MnFeB<sub>8</sub> in P2/m
functional: HSE06
remark: another spin order may be lower
total spin moment: 0.67 μB per formula unit

Cu2MnGe in P4/mmm
functional: r2SCAN
total spin moment: 0.00 μB per formula unit

Mg2GeS4 in Pnma
functional: r2SCAN
total spin moment: 0.00 μB per formula unit

Cu<sub>3</sub>NiO<sub>5</sub> in P-1
functional: HSE06
total spin moment: 0.00 μB per formula unit

BiCdTe2Br in C2/m
functional: r²SCAN+rVV10
total spin moment: 0.00 μB per formula unit

ThZr2Co9 in R-3m
functional: r2SCAN
total spin moment: 10.31 μB per formula unit

RbFeMo<sub>2</sub>O<sub>8</sub> in P-3m1
functional: optB86b-vdW
remark: in its own antiferromagnetic order
total spin moment: 0.00 μB per formula unit

ZnAlF<sub>5</sub> in Immm
functional: r2SCAN
total spin moment: 0.00 μB per formula unit